DFT results

Ti3Nb2Rh2 [I4/mmm]; r²SCAN; theoretical energy gap: 0.0 eV
Cu₂GeTe₃ [Imm2, #44], uniaxially strained by +1% along [001], zero transverse strain; HSE06; theoretical energy gap: 0.0 eV
Ba8Fe8O21 [P1]; HSE06; theoretical energy gap: 1.4 eV
Sc₄AuGa₃ [P4/mmm, #123]; HSE06; theoretical energy gap: 0.0 eV
KCaBiCl₆ [P3̄1c, #163]; HSE06; theoretical energy gap: 5.2 eV
YRh(BO3)2 [R32]; HSE06; theoretical energy gap: 3.6 eV
RbRaF6 [Pm-3], -1% uniaxial strain along [001]; PBEsol; theoretical energy gap: 0.0 eV
Rb2LiInH6 [Fm-3m]; r²SCAN; theoretical energy gap: 1.6 eV
Co₃Pt₂Pd₅ [P4/mmm, #123]; optPBE-vdW; theoretical energy gap: 0.0 eV
Rh₃InSnS₂ [R3̄m, #166]; HSE06; theoretical energy gap: 0.4 eV
NbW₄V₅ [P4/mmm, #123], constrained to the NbW₄Mo₅ lattice; HSE06; theoretical energy gap: 0.0 eV
Ti₃N₄ [Pm3̄m, #221]; r²SCAN; theoretical energy gap: 0.0 eV; vs expt.: Ti3N4 (phase not stated): optical gap 0.93 eV
BaSrDyNbO₆ [P1̄, #2]; r²SCAN (remark: 4f levels left out); theoretical energy gap: 3.7 eV
C₃H₅AuFN [P2₁/m, #11]; DD-RSH-CAM; theoretical energy gap: 6.8 eV
ordered Ta₀.₅Nb₀.₅As [Imm2, #44], +2.4% biaxial strain parallel to (001); LDA; theoretical energy gap: 0.0 eV
SrGa₂S₄ [Fddd, #70]; HSEsol; theoretical energy gap: 3.9 eV; vs expt.: band gap 4.4 eV (orthorhombic)
Ag₂BeSnS₄ [I4̄2m, #121]; HSE06; theoretical energy gap: 1.5 eV
Ti2Ni4ZnAl [P-3m1], on the lattice of Hf2Ni4ZnAl; LDA; theoretical energy gap: 0.0 eV
CaCoF5 [P21/c]; HSE06; theoretical energy gap: 4.2 eV
Al [R3̄m, #166], under an applied pressure of 5 GPa; PBEsol; theoretical energy gap: 0.0 eV; vs expt.: Al (Fm-3m) at ambient pressure: band gap 0 eV (a metal, no gap)
Cs₂PdSe₈ [I4₁/acd, #142]; r²SCAN-L; theoretical energy gap: 1.3 eV
Cu₄AgAu₅ [P4/mmm, #123]; HSE06; theoretical energy gap: 0.0 eV
NaSb(SO₄)₂ [C2/m, #12]; HSE06; theoretical energy gap: 4.8 eV
Ti₂PdN [P6₃/mmc, #194]; PBEsol; theoretical energy gap: 0.0 eV